First-principles data

[PET-OMat-S (machine-learned potential)] Ca2Ag (space group P-62m): conventional cell volume (9 atoms) = 279.3 Å³
[PET-OMat-S+D3(BJ) (machine-learned potential)] SnTeS4 (space group #1): unit cell volume = 562.5 Å³, number of atoms in the cell = 24